Computed values

| compound | space group | system | functional | remark | result |
|---|---|---|---|---|---|
| In3(BF4)F2 | Cmcm, orthorhombic | - | r2SCAN+rVV10 | - | effective mass of electrons along the crystallographic a axis 0.49 m0; electron effective mass along [001] 0.66 m0; electron effective mass along [010] 3.0 m0 |
| SrLu2Se4 | Pnma, orthorhombic | - | r2SCAN+rVV10 | - | CBM effective mass 0.44 m0 |
| CsMnCl4 | C2/m | - | r2SCAN+U+rVV10 | - | energy separation to the next valence band of the same spin 0.02 eV |
| MgSc2O(11-20) slab | R3m, rhombohedral | d_slab = 8.0 Å | DFT (r2SCAN) | - | mean density of states in a window of roughly ±0.2 eV centred on EF 0.865 states/eV per atom |
| Rb2SiSe2S | C2/m, monoclinic | - | r2SCAN+rVV10 | - | average net Bader charge per Rb atom 0.82 e; average net Bader charge per Si atom 2.44 e; average net Bader charge per Se atom -1.32 e; average net Bader charge per S atom -1.44 e |
| Y5MgAg6 | Immm, orthorhombic | - | DFT (r2SCAN) | - | average net Bader charge per Y atom 1.60 e; average net Bader charge per Mg atom 1.46 e; average net Bader charge per Ag atom -1.57 e |
| SiSe2 (silicon diselenide) | P21/c, monoclinic | Se-site vacancy, crystallographic site 4e, x/a = 0.49, y/b = 0.19, z/c = 0.73 | hybrid DFT (HSE06) | - | (0/+2) level relative to the valence band maximum 0.22 eV; (0/+2) level's depth below the conduction band minimum 3.02 eV; (-1/0) level relative to the valence band maximum 2.82 eV; (-1/0) level's depth below the conduction band minimum 0.42 eV; (-2/-1) level relative to the valence band maximum 3.10 eV; (-2/-1) level's depth below the conduction band minimum 0.15 eV |
| Si2N2O (disilicon dinitride oxide) | Cmc21, orthorhombic | P–P complex (P_Si–P_Si) | hybrid DFT (HSE06) | some electrons of P_Si–P_Si(-4) may be the host's own; P_Si–P_Si(-4) may not be converged | total magnetic moment in charge state -4 0 Bohr magnetons |
| Sc3NiAl5(10-10) slab | P-62m, hexagonal | d_slab = 17.3 Å | DFT-PBEsol | - | mean density of states in a window of roughly ±0.2 eV centred on EF 0.591 states/eV per atom |
| Ca3PdN | Pnma, orthorhombic | - | DFT (r2SCAN) | - | mass per unit volume 3.69 g cm⁻³; energy relative to competing phases 46 meV atom⁻¹; cohesive energy Ec 3.79 eV/atom; electronic density of states at the Fermi level N(EF) 0.47 per eV per atom |
| HfTi2Ga | Cmcm, orthorhombic | - | DFT (r2SCAN) | - | net magnetic moment μ 0.0 Bohr magnetons per atom |
| Ni2AuSn | I4/mmm, tetragonal | - | DFT-PBEsol | - | average volume per atom 14 A^3/atom |